Formula & Method & Energy relative to the initial configuration [eV] \\
\hline
Si: silicon with 3 B added and 4 Si removed, in charge state −1, structure d7fa20 & r2SCAN & -1.23 \\
GaN: GaN with 1 Mg, 2 O and 1 H added, and 1 N removed, in charge state −2, structure cdf3bb & PBEsol & -2.25 \\
ZrO2: monoclinic ZrO2 with 1 N, 1 Ti and 1 H added, and 1 Zr removed, in charge state −2, structure 84a7e1 & PBEsol & -2.26 \\
Ru: the Ru(0001) surface with 1 C and 3 O added, structure b85374 & PBEsol & -0.57 \\
SiO2: α-quartz with 1 Al, 1 C and 3 H added, and 2 Si removed, in charge state −1, structure c7435b & r2SCAN & -0.15 \\
WSe2: monolayer WSe2 with 2 O added and 1 Se removed, structure ba8b6a & PBEsol & 0.00 \\
SiC: 4H-SiC with 3 C added and 1 Si removed, structure 1ddd65 & PBEsol & -4.62 \\
MgO: MgO with 1 C, 2 O, 1 Ti and 1 H added, and 1 Mg removed, in charge state +1, structure 07606b & PBEsol & -10.36 \\
MoSe2: monolayer MoSe2 with 1 F, 1 Mo and 1 O added, and 1 Se removed, structure bda636 & PBEsol & 0.77 \\
single-layer WS$_2$ after addition of 1 Au, 1 P and 1 W and removal of 2 S (structure 519003) & PBEsol & -6.80 \\
HfO2: polar orthorhombic HfO2 with 1 O and 2 Ti added, and 2 Hf removed, in charge state −2, structure 900ba2 & PBEsol & -0.36 \\
Cu: the Cu(111) surface with 3 O added, structure f1dcc8 & r2SCAN & -3.54 \\
Al2O3: α-Al2O3 with 1 C and 1 N added, and 1 Al and 2 O removed, structure 76c841 & r2SCAN & -1.05 \\
AlN: AlN with 1 C, 1 Si and 2 H added, and 1 Al and 1 N removed, structure b19089 & r2SCAN & -0.47 \\
TiN: the TiN(001) surface with 1 C, 1 O and 2 H added, and 1 Ti removed, structure abe840 & r2SCAN & -1.31 \\
InSe: monolayer InSe with 2 O added and 1 Se removed, structure 7251d4 & PBEsol & -0.30 \\